DFT results

| Compound | Symmetry | System | Functional | Remark | Result |
|---|---|---|---|---|---|
| orthorhombic BaF4GeO | Pbcm | Cl substituting for O, growth conditions giving the lowest defect formation energy | r2SCAN with HSE06 band edges | - | formation energy with Fermi level at valence band top (charge 0) 4.02 eV; formation energy with Fermi level at valence band top (charge -1) 8.36 eV |
| La2Ni4PtSb3 | P-4m2 | 121Sb Mössbauer spectrum | r2SCAN meta-GGA | - | mean isomer shift against InSb 1.94 mm/s |
| tetragonal La2ScSn2 | P4/mbm | - | r2SCAN meta-GGA | - | mean Bader basin volume (La) 26.5 Å³; mean Bader basin volume (Sc) 22.6 Å³; mean Bader basin volume (Sn) 38.6 Å³ |
| orthorhombic AlFeO5Ti | Cmc21 | - | r2SCAN+U | - | energy above hull 37 meV/atom; density 4.05 g/cm³ |
| tetragonal MoNbV2 | P4/mmm | - | r2SCAN meta-GGA | - | wavelength (dip in reflectance) 420 nm; reflectance (dip in reflectance) 55 % |
| orthorhombic Al2GaN4Y | Pmm2 | - | MACE-MPA-0+D3(BJ) (machine-learned potential) | - | lowest optical phonon at the zone centre (negative if imaginary) 102.1 cm⁻¹ |
| CsKAsH | P3m1 | - | DFT-LDA | doubtful: it relaxed to a cell whose proportions differ from the given one's by over 8% | lowest optical phonon at the zone centre (negative if imaginary) 56.80 cm⁻¹ |
| cubic CdTe(110)/orthorhombic LaFeO3(100) interface | - | - | r2SCAN+rVV10 | - | work of separation 0.59 J/m²; shortest distance across 2.22 Å; interface dipole 0.36 eV |
| monoclinic Cu6Pd5Pt | C2/m | - | r2SCAN meta-GGA | - | resistivity times mean free path along worst axis 13.5 ×10⁻¹⁶ Ω m² |
| K3NaMgCl6 | R-3c | - | r2SCAN+rVV10 shifted to the HSE06 gap | - | refractive index at 589 nm (across c) 1.62; refractive index at 589 nm (along c) 1.63 |
| orthorhombic GeS4Sc2 | Cccm | - | DFT-LDA | - | mean electron effective mass 0.49 electron masses |
| β-Na2S2 | - | - | r2SCAN meta-GGA | - | rms displacement at 298 K (Na, c) 0.152 Å; rms displacement at 298 K (Na, perpendicular to c) 0.138 Å; rms displacement at 298 K (S, c) 0.121 Å; rms displacement at 298 K (S, perpendicular to c) 0.129 Å |